Simulation summary

At the r²SCAN level, orthorhombic Pt3Sr2 (Immm, orthorhombic) shows an energy above hull of 20 meV/atom, a cohesive energy of 5.05 eV/atom, a states at Fermi level of 0.32 per eV per atom, an unenhanced Sommerfeld coefficient of 3.80 mJ/(mol K²), a density of 10.95 g/cm³ and a formation energy with spin-orbit coupling of -0.888 eV/atom.
According to r²SCAN, Y2Ta2C3 (C2/m) has an energy above hull of 1 meV/atom, a cohesive energy of 7.33 eV/atom, a states at Fermi level of 0.43 per eV per atom, an unenhanced Sommerfeld coefficient of 7.07 mJ/(mol K²), a density of 8.78 g/cm³ and a formation energy with spin-orbit coupling of -0.614 eV/atom.
At the r²SCAN level, tetragonal AlBa5 (P4/mmm, tetragonal) shows an energy above hull of 28 meV/atom, a cohesive energy of 2.36 eV/atom, a states at Fermi level of 0.48 per eV per atom, an unenhanced Sommerfeld coefficient of 6.78 mJ/(mol K²) and a density of 3.50 g/cm³.
According to r²SCAN, perovskite-type Rh3NdB has an energy above hull of 0.0 meV/atom, a states at Fermi level of 0.55 per eV per atom, an unenhanced Sommerfeld coefficient of 6.45 mJ/(mol K²), a density of 10.18 g/cm³ and a net moment without 4f moments of 0.62 μB per formula unit.
According to r²SCAN, tetragonal RuFe2Ti3 (P4/mmm, tetragonal) has an energy above hull of 15 meV/atom, a cohesive energy of 5.36 eV/atom, a states at Fermi level of 0.37 per eV per atom, an unenhanced Sommerfeld coefficient of 5.28 mJ/(mol K²) and a density of 7.33 g/cm³.
At the r2SCAN+U level, monoclinic Mn3AgO8 (C2/m, monoclinic) shows an energy above hull of 238 meV/atom, a states at Fermi level of 0.16 per eV per atom, an unenhanced Sommerfeld coefficient of 4.6 mJ/(mol K²) and a density of 4.44 g/cm³.
According to r²SCAN, orthorhombic InPdNb2 (Pmma, orthorhombic) has an energy above hull of 0.0 meV/atom, a cohesive energy of 5.16 eV/atom, a states at Fermi level of 0.53 per eV per atom, an unenhanced Sommerfeld coefficient of 5.00 mJ/(mol K²) and a density of 9.51 g/cm³.
According to r²SCAN, Sc3PS2 (P-3m1) has an energy above hull of 14 meV/atom, a cohesive energy of 5.57 eV/atom, a states at Fermi level of 0.44 per eV per atom, an unenhanced Sommerfeld coefficient of 6.24 mJ/(mol K²) and a density of 3.52 g/cm³.
At the r²SCAN level, orthorhombic AgLa2Si (Amm2, orthorhombic) shows an energy above hull of 50 meV/atom, a cohesive energy of 4.36 eV/atom, a states at Fermi level of 0.64 per eV per atom, an unenhanced Sommerfeld coefficient of 6.00 mJ/(mol K²) and a density of 6.19 g/cm³.
According to r²SCAN, orthorhombic ZnCu5La2 (Cmcm, orthorhombic) has an energy above hull of 48 meV/atom, a cohesive energy of 3.76 eV/atom, a states at Fermi level of 0.55 per eV per atom, an unenhanced Sommerfeld coefficient of 10.32 mJ/(mol K²) and a density of 7.39 g/cm³.
According to r²SCAN, FeZn15 (P-6m2) has an energy above hull of 20 meV/atom, a cohesive energy of 1.66 eV/atom, a states at Fermi level of 0.26 per eV per atom, an unenhanced Sommerfeld coefficient of 9.9 mJ/(mol K²) and a density of 7.77 g/cm³.
At the r²SCAN level, monoclinic Zr2CrNa2S6 (C2/m, monoclinic) shows an energy above hull of 22 meV/atom, a cohesive energy of 4.74 eV/atom, a states at Fermi level of 0.30 per eV per atom, an unenhanced Sommerfeld coefficient of 7.8 mJ/(mol K²) and a density of 3.41 g/cm³.